Calculated properties

| compound | space group | theory | result | experimental value |
|---|---|---|---|---|
| Cs₂AgBr₄ | I4/mmm, tetragonal | r2SCAN+rVV10 | density 4.55 g/cm³; energy above competing phases 26 meV/atom; cohesive energy 2.87 eV/atom; states at Fermi level 0.44 per eV per atom | - |
| A15 Mo₃Ge | - | PBEsol | density 10.10 g/cm³; mean distance to the nearest neighbour 2.528 Å; lattice constant a 4.912 Å; mean distance from Ge to its 12 nearest neighbours 2.746 Å | density = 9.97 g/cm³ (β-W type, X-ray density), a = 4.933 Å (A15) |